DFT results

- rubidium copper bismuth arsenide Rb₄Cu₂BiAs (Amm2): r²SCAN+rVV10 E_above_hull 35 meV/atom, energy of cohesion 2.50 eV atom⁻¹, ρ_calc 4.66 g cm⁻³, DFT+SOC formation energy -0.344 eV atom⁻¹
- yttrium bismuth selenide YBiSe (P4/nmm), (100) surface, film thickness 8.4 Å: HSE06 calculated E_g^dir 1.229 eV
- La₅Ni₂Bi intermetallic (I4/mcm): r2SCAN average Bader volume of La 27.3 Å3, average Bader volume of Ni 26.2 Å3, average Bader volume of Bi 43.0 Å3
- scandium indium gold oxide ScIn₂AuO₆ (P1̄): r2SCAN calculated band-gap energy 2.07 eV
- calcium cobalt silicide CaCo₂Si₂ (I4/mmm): r2SCAN room-temperature resistivity 12.0 uOhm cm
- GaAlTeSe (P6₃mc), carriers: holes: a thermal average over PBEsol's bands (fitted to HSE06's, with spin-orbit coupling) conductivity effective mass of holes from the HSE06 band structure 0.398 m_0
- Si(110)/ZrOs₂ interface: r²SCAN with HSE06 band edges (remark: this method failed its lab check) electron Schottky barrier 0.36 eV, hole Schottky barrier 0.75 eV
- CaLaPTe (R3m): SG4 (remark: without LO-TO splitting) top zone-centre optical mode 236 cm^-1
- MnAm₂SbO₇ (Imma): r²SCAN+U magnitude of the Sb quadrupole coupling constant 185 MHz, Sb NQR frequency ν_NQR (highest line) 54.0 MHz
- BaNiRh₂ intermetallic (R3̄m): r2SCAN interband contribution to ε_2 at 3 eV 9.5, interband contribution to ε_2 at 5 eV 5.3
- MgNiAl₄ intermetallic (I4/mcm), ISPIN = 1: r2SCAN ρ_calc 3.22 g cm⁻³, energy of cohesion 3.62 eV atom⁻¹, Fermi-level density of states 0.341 per eV per atom
- AuInS (P21/c), F on S's site, in the growth that favours it most: r²SCAN with HSE06 band edges energy of defect formation with the Fermi level at the gap centre 0.81 eV
- lithium beryllium phosphide LiBe₄P₃ (R3̄m): r2SCAN electron effective mass for density of states calculations 2.9 m_0, effective DOS N_c (T = 300 K) 1.3e+20 cm⁻³, energy offset of the second conduction band from the first 0.24 eV, hole eff. mass 0.65 m_0, density of states effective mass of holes 1.2 m_0, hole effective density of states (Nv) at 300 K 3.3e+19 cm⁻³
- 4H-SiC (P63mc), Li on Si's site, site 2a at 0 0 0: r²SCAN with HSE06 band edges (remark: further charges may be stable) emission linewidth at 300 K for hole capture by the -2 charge state 0.33 eV
- Sc4BBr6 (Pbam): r²SCAN+rVV10 average Bader volume of Sc 11.0 Å3, average Bader volume of B 22.7 Å3, average Bader volume of Br 33.6 Å3
- LaPbSbO₆ (P312), -1% (112̄0) biaxial strain: r2SCAN softest optical mode frequency at q = 0 (negative if unstable) 88.88 cm^-1, mean high-frequency relative permittivity 4.098, isotropically averaged refractive index n(λ → ∞) 2.024